The (001) surface plane of Cs₂Po₅ (C2/m) (slab thickness = 10.6 Å) was studied in hybrid DFT (HSE06), where its E_vac − E_CBM equals 2.8 eV.

Within r²SCAN+rVV10, the (001) surface plane of Ba₂GeSe₂S₂ (P2₁/m) (Ba-terminated, with S beneath, from the bulk band edges) is found to have an E_vac − E_CBM of 2.3 eV.